Compound; Functional; Remark; Total thermal conductivity λ at T = 100 K [W m⁻¹ K⁻¹]; Total thermal conductivity λ at T = 150 K [W m⁻¹ K⁻¹]; Total thermal conductivity λ at T = 200 K [W m⁻¹ K⁻¹]; Total thermal conductivity λ at T = 250 K [W m⁻¹ K⁻¹]; Total thermal conductivity λ at T = 400 K [W m⁻¹ K⁻¹]; Total thermal conductivity λ at T = 500 K [W m⁻¹ K⁻¹]
amorphous CuZr (atomic ratio Cu:Zr = 75:25); DFT-r2SCAN; "a learned potential made the glass; some cells are partly ordered; this method failed its lab check"; 2.06; 2.91; 3.71; 4.51; 6.89; 8.47